DFT results

## monoclinic HfO2 (P21/c), Sr on Hf's site next to W on Hf's site
PBE0 results
pairing energy (positive = bound) for (Sr_Hf-W_Hf)[0] formed from Sr_Hf[2-] + W_Hf[2+]: 1.27 eV
pairing energy (positive = bound) for (Sr_Hf-W_Hf)[-] formed from Sr_Hf[2-] + W_Hf[+]: 0.72 eV
pairing energy (positive = bound) for (Sr_Hf-W_Hf)[2-] formed from Sr_Hf[2-] + W_Hf[0]: 0.18 eV
pairing energy (positive = bound) for (Sr_Hf-W_Hf)[3-] formed from Sr_Hf[2-] + W_Hf[-]: -0.45 eV